1. theta-aluminum(III) oxide (space group #12), N dopant on an O site paired with a N dopant on an O site: PBE0 trap level E_t − E_v (3+/2+) 1.41 eV, trap level E_t − E_v (2+/0) 1.94 eV, trap level E_t − E_v (0/2-) 4.35 eV
2. O-In-Ga-Zn glass (14.3 at.% In, 14.3 at.% Ga and 14.3 at.% Zn, balance O), Pt-for-In substitution, averaged over sites: HSE06 (remark: this method missed its lab check; a learned potential made the glass; only 3 of 6 sites gave a value) vertical transition level (+1 → 0) relative to the valence band maximum 2.51 eV, vertical charge transition level below the CBM, charge +1 to 0 0.18 eV
3. TaW3Se6Te2 (space group #187), neutral Te monovacancy, 36-atom host supercell, chemical potentials taken from the elemental phases: rVV10 energy of formation 2.08 eV
4. RbTiI3 (space group #1): r2SCAN+U+rVV10 spontaneous polarization P_s 0.0 μC/cm²
5. Mn2Pd5Zn (space group #55), (031) surface plane: r2SCAN surface formation energy 1.64 J/m2
6. Zr7Zn (space group #123): r2SCAN shear modulus μ 36.6 GPa, E 96.8 GPa, Poisson's ratio 0.32, mass per unit volume 6.65 g/cm³, bulk modulus −V(∂P/∂V) 91.4 GPa, universal elastic anisotropy (A_U) 1.1
7. SrNb2Se4 (space group #57): HSE06 cell volume per atom 23.7 A^3/atom
8. Zr2Sb (space group P-62m): r2SCAN plasma frequency ω_p 2.01 eV, root-mean-square Fermi velocity 1.80 ×10⁵ m/s, λ × ρ_0 26.2 ×10⁻¹⁶ Ω m², lowest free-carrier plasma energy 1.82 eV, maximum plasma frequency 2.10 eV, figure of merit ρλ along the optimal transport axis 25.8 ×10⁻¹⁶ Ω m²
9. LaMg11Pt (space group #12): r2SCAN interband part of Im ε(ω) at a photon energy of 0.5 eV 115, interband part of Im ε(ω) at a photon energy of 0.75 eV 69, interband part of Im ε(ω) at a photon energy of 1 eV 45, interband part of Im ε(ω) at a photon energy of 1.25 eV 35, interband part of Im ε(ω) at a photon energy of 1.5 eV 30, interband part of Im ε(ω) at a photon energy of 2 eV 17
10. ZrRh2Cu (space group #225), neutral Zr-on-Cu antisite, 32-atom host supercell: r2SCAN average outward relaxation of the first-neighbor shell around the defect -0.018 Å, largest host-atom relaxation distance 0.119 Å
11. MgInAlO4 (space group #91), 600 K: r2SCAN median phonon mean free path for heat conduction 45 nm, v_median of heat-carrying phonons 4.1 km s⁻¹, median phonon scattering time for heat-carrying modes 10 ps
12. ordered Ta0.5Nb2.5Ru2 (space group #12): r2SCAN C46 5.1 GPa
13. CsBiSSe (space group #160), (0001) in-plane biaxial strain of +1.6%: r2SCAN calculated smallest valence-to-conduction band gap at the same k-point 1.793 eV
14. Mg8SeSTe6 (space group Pm), +1% uniaxial strain along [010]: PBEsol strain energy 0.322 meV per atom, axial stress under uniaxial loading (tensile positive) 0.333 GPa
15. Hf2PtSe3STe2 (space group #8): PET-OMat-S+D3(BJ) (machine-learned potential) cell volume per atom 24.0 A^3/atom
16. cubic BN(110) covered by cubic ZnS(110): r2SCAN+rVV10 work of separation 0.210 J/m2, shortest film–substrate distance 2.05 Å, interface dipole barrier -0.304 eV